At the r2SCAN level, PtCo₃ in Pmm2 shows a width of the energy range where the principal components of Re ε differ in sign of 0.00 eV and an average interband ε₂ between 800 and 2500 nm of 45.